When B2 YRh [Pm-3m] is calculated with PBE, the cell volume (Z = 1) is 40.59 Å³.
We ran rev-vdW-DF2 on Ga3AlB2N6 [Amm2] and found that its cell volume is 320.9 Å³ and its number of formula units Z is 2.
When La2Sc2GeSi [I4mm] is calculated with PBEsol, the cell volume is 294.7 Å³ and the number of formula units Z is 2.
When CdO (cadmium(II) oxide) [Fm-3m] is calculated with r2SCAN+D3(BJ), the cell volume is 104.3 Å³ and the number of atoms in the cell is 8.